Formula	Symmetry	Method	Remark	K/G	Speed of sound (longitudinal) [km s⁻¹]	Shear wave velocity [km s⁻¹]	Average sound velocity [km s⁻¹]	θ_Debye [K]	Minimum phonon thermal conductivity [W/m-K]
CH6N6O5	P-1	r2SCAN+rVV10	-	2.35	4.73	2.46	2.76	403	1.3
Y3ZrS6	R-3, No. 148	DFT-r2SCAN	-	2.97	5.27	2.54	2.86	292	0.68
CaAg	Pnma, No. 62	DFT-r2SCAN	metallic, and in good metals electrons carry most of the heat	2.37	3.64	1.89	2.11	210	0.46
MnFeSn4	I4/mcm, No. 140	DFT-r2SCAN	metallic, and in good metals electrons carry most of the heat	1.48	4.08	2.43	2.69	293	0.66
CdAs2	P4_12_12, No. 92	r2SCAN+rVV10	-	2.40	3.90	2.02	2.26	224	0.49
Sc2HfZr2	Cmcm	DFT-r2SCAN	metallic, and in good metals electrons carry most of the heat	2.40	4.28	2.22	2.48	257	0.59
Rh6IrGa	P4/mmm, No. 123	DFT-r2SCAN	metallic, and in good metals electrons carry most of the heat	1.98	5.84	3.21	3.58	444	1.2
BiGa2Al(BO3)4	C2, No. 5	DFT-r2SCAN	-	2.49	7.51	3.84	4.30	603	1.9